Computed values

r2SCAN meta-GGA gives TaCo2Zn [Fm-3m] a volume of the unit cell (16 atoms) of 205.8 Å³ and a volume per atom of 12.86 Å³. r2SCAN+rVV10 predicts that La37Ga36 [Immm] has a volume of the unit cell (146 atoms) of 4157 Å³.